{"compound": "CsTlAg2Cl4", "space_group": "I222", "method": "r2SCAN+rVV10", "nearest neighbours (Ag–Cl) [Å]": 2.39, "nearest neighbours (Tl–Cl) [Å]": 3.18, "nearest neighbours (Cs–Cl) [Å]": 3.36}
{"compound": "hexagonal potassium fluorosilicate", "method": "r²SCAN", "gap slope with pressure [meV/GPa]": 199, "computed gap slope with log volume [eV]": -6.03, "computed least direct gap slope with log volume [eV]": -6.03, "hydrostatic bulk modulus [GPa]": 30.3}
{"compound": "Sr3SiO", "space_group": "Pnma", "system": "interstitial H, in the growth that favours it most", "method": "r2SCAN+rVV10 with HSE06 band edges", "remark": "further charges may be stable", "formation energy with Fermi level in mid gap [eV]": 0.86}
{"compound": "Ca3Si2O7", "space_group": "Ima2", "experiment": "refractive index = 1.65 (kilchoanite, at 589 nm, greatest principal value); Ca3Si2O7 (rankinite, P21/c): size of the birefringence = 0.009 (single crystal, at 589 nm)", "method": "r²SCAN", "electronic permittivity": 2.81, "ionic permittivity": 5.62, "refractive index": 1.68, "birefringence": 0.004, "reflectance below the gap": 0.064, "electronic polarisability [Å³ per formula unit]": 14.3}
{"compound": "LiAgIn2Se4", "space_group": "I-4", "system": "+1% biaxial strain in the (100) plane", "method": "PET-MAD-S 1.6 (machine-learned potential)", "volume [Å³/atom]": 27.3}
{"compound": "Ca2Rh3O8", "space_group": "C2/m, No. 12", "method": "r2SCAN + SOC", "magnetic anisotropy constant [MJ/m³]": 3.43, "magnetic anisotropy energy [meV per magnetic atom]": 1.2}
{"compound": "KSnCl2F", "space_group": "P2_1/m, No. 11", "method": "r2SCAN+rVV10", "energy above hull [meV/atom]": 0.0, "cohesive energy [eV/atom]": 3.62, "density [g/cm³]": 3.41, "formation energy with spin-orbit coupling [eV/atom]": -2.037}
{"compound": "Ti6Mn5Ir", "space_group": "Immm, No. 71", "method": "r²SCAN", "computed band gap [eV]": 0.00}
{"compound": "HfW2O8 (hafnium tungstate)", "space_group": "P2_13, No. 198", "system": "oxygen-site chlorine, on the 4a site, fractional coordinates 0.48, 0.48, 0.48", "method": "r2SCAN with HSE06 band edges", "remark": "further charges may be stable", "zero phonon line (hole capture at charge 0) [eV]": 3.87, "relaxation energy (hole capture at charge 0) [eV]": 0.83, "mean phonon energy (hole capture at charge 0) [meV]": 97, "lower bound on the Huang Rhys factor (hole capture at charge 0)": 8.5, "classical barrier to nonradiative capture (hole capture at charge 0) [eV]": 2.79, "emission peak if radiative (hole capture at charge 0) [eV]": 3.04}
{"compound": "Y2Ni3Cu", "space_group": "P63/mmc", "method": "r²SCAN", "mean Bader basin volume (Y) [Å³]": 14.8, "mean Bader basin volume (Ni) [Å³]": 16.0, "mean Bader basin volume (Cu) [Å³]": 15.2}
{"compound": "Y2FeCoSi2", "space_group": "P-4m2, No. 115", "method": "r²SCAN", "electrons per atom (filled shells, Y 4d)": 2.2, "band centre from the Fermi level (filled shells, Y 4d) [eV]": -2.17, "electrons per atom (filled shells, Fe 3d)": 7.0, "band centre from the Fermi level (filled shells, Fe 3d) [eV]": -1.88, "electrons per atom (filled shells, Co 3d)": 7.9, "band centre from the Fermi level (filled shells, Co 3d) [eV]": -2.17}
{"compound": "Zn2Cd4SeTe5", "space_group": "P3m1, No. 156", "system": "+3% biaxial (0001) strain at constant perpendicular cell length", "method": "HSE", "remark": "without LO-TO splitting", "top optical phonon [cm-1]": 207}